DFT results

| Crystal | Space group | Case | Functional | Result |
|---|---|---|---|---|
| Ca$_4$PtGa | C2/c, monoclinic | - | r2SCAN | ρλ product along the least favorable axis 32.7 ×10⁻¹⁶ Ω m²; degree of spin polarization of the current -1 % |
| Cd5Zn3S6Te2 | R3m | neutral S vacancy (site 5 of 6), 48-atom cell | HSE06 | theoretical maximum gap around the Fermi energy 0.349 eV; theoretical gap between the highest occupied and lowest unoccupied levels 0.349 eV; net μ$_{spin}$ per cell 0.004 μ_B; maximum site-projected spin moment 0.000 μ_B |